DFT results

Formula; Space group; Theory; Remark; Total magnetic moment [μB per formula unit]
Ag₃La₄Si; P4/mmm; r²SCAN; -; 0.43
CuTlTeS₃; P2₁3; r2SCAN+rVV10; -; 0.00
V2CoPt8; C2/m; r²SCAN; -; 0.40
corundum-type Ta₂Mg₄O₉; -; r²SCAN; -; 0.00
Mn2AlZn; P4/mmm; LDA; other calculations of this phase find no net moment; 4.59
Ni₂OSCl₂; Pmm2; revTPSS; -; 0.49
PbThI6; P-31c; r2SCAN+rVV10; -; 0.00
CoBaF₄; Cmc2₁; r²SCAN; -; 0.00